* cubic aluminium arsenide, Te–H complex ($\mathrm{Te_{As}}$–$\mathrm{H_{i}}$): HSE06 (remark: shallow levels aren't counted) lowest stable charge 0 e